At the PBEsol level, rock-salt thulium monotelluride (space group #225) (explicit 4f valence electrons) shows a TO phonon at Γ of 133 cm⁻¹. As measured, it has a zone-centre TO phonon of 115 cm⁻¹ (IR reflectivity).